crystal, symmetry, case, theory, conduction band minimum below the vacuum level [eV]
BiS2, C2/m, "(110) surface, ending in Bi over S, from the bulk band edges", r2SCAN+rVV10, 3.79
OsLa6I10, "P-1, no. 2", "(0 0 1)-oriented surface, top layer I, then I and I, from the bulk band edges", HSE06 hybrid DFT, 3.57